Simulation summary

When Ba2LuH3O2 in Cccm is calculated with r²SCAN, the ρ is 6.07 g/cm3 and the crystal binding energy relative to isolated atoms is 4.54 eV atom⁻¹. When a neutral Cu-on-As antisite in Mg2CuAs2O8 in P-1 (26-atom cell) is calculated with PBEsol+DMFT, the highest long-lived on-site d-electron moment in the paramagnetic (PM) phase is 0.423 μ_B and the instantaneous d-shell moment (maximum over sites) is 1.001 μ_B. We ran r²SCAN on K2CuCdF6 in P4/mmm and found that its conduction-band effective mass parallel to the ab plane is 18 m_e and its me*[001] is 27 m_e. We ran HSE06 on NbMo₂ in Cmmm, #65 (with the lattice vectors of WMo₂) and found that its computed Eg is 0.00 eV. We ran r²SCAN on FeNi₂B in Pnma, #62 and found that its computed Eg is 0.00 eV. We ran r²SCAN+rVV10 with HSE06 band edges on the arsenic self-interstitial in InGa₂As₃ in Cc, #9 (in the growth environment that most promotes this defect) and found that its E_f(q = +1, EF = E_VBM) is 2.58 eV, its E_f(q = 0, EF = E_VBM) is 3.24 eV and its E_f(q = -1, EF = E_VBM) is 4.27 eV. When La2Zr2O7 in C2/m is calculated with r²SCAN, the static dielectric constant ε0 is 11.9. Measurements on La2Zr2O7 (Fd-3m) find a static permittivity of 25 (ceramic). When Sr₂Ca₅Mg in I4/mmm, #139 is calculated with r²SCAN, the formation energy per atom is 0.02 eV atom⁻¹. We ran r²SCAN with HSE06 band edges on an antimony antisite on the arsenic site in ordered AlSb₀.₁₂₅As₀.₈₇₅ in F4̄3m, #216 (Wyckoff position 4b at (0.5, 0.5, 0.5), most favourable chemical potential limit for the defect) and found that its E_f(q = 0, EF = E_VBM) is 0.16 eV. When CaAgAs in Pnma, #62 is calculated with r²SCAN, the linear pressure coefficient of Eg is 39.3 meV/GPa, the computed V(dE_g/dV) is -2.58 eV, the computed slope of the minimum direct gap vs. ln(V/V0) is -2.58 eV and the B is 65.7 GPa. When Zr₈Ti in I4/mmm, #139 is calculated with r²SCAN, the interband ε2 at 0.5 eV is 42, the interband ε2 at 0.75 eV is 35, the interband ε2 at 1 eV is 31, the interband ε2 at 1.25 eV is 31, the interband ε2 at 1.5 eV is 26 and the interband ε2 at 2 eV is 17. We ran r²SCAN on Hf3Pd2Zn in P4mm and found that its number of electrons outside the atoms per formula unit is 0.19. We ran r²SCAN with HSE06 band edges on a silicon-for-gallium substitution in ordered Ga₀.₅Al₀.₅P in I4̄2d, #122 (in the growth environment that most promotes this defect) and found that its defect formation energy at mid-gap is 0.04 eV. We ran HSE06 on NiPtPdCu in F4̄3m, #216 and found that its formation energy per atom is -0.17 eV atom⁻¹. We ran PBEsol on Sc₅Ge₄ in Pnma, #62 and found that its ΔSC is 0.041 meV, its London magnetic penetration depth is 130 nm, its coherence length ξ is 740 nm, its electronic specific heat coefficient γ including electron-phonon enhancement is 16 mJ/(K² mol of formula units), its DOS at EF summed over both spin channels is 0.54 per eV per atom and its unscreened plasma energy ħω_pl is 1.7 eV. We ran r²SCAN with HSE06's shift on non-crystalline Ti₁₇.₂Al₆.₉Te₁₀.₃O₆₅.₅ (remark: a learned potential made the glass) and found that its computed Tauc bandgap Eg is 3.884 eV and its refractive index at 633 nm is 2.166.